Calculated properties

1. HfZrTiSe₆ [R3]: PBE+D3(BJ) volume of the unit cell (hexagonal axes, Z = 3) 621.7 Å³, volume per atom 23.03 Å³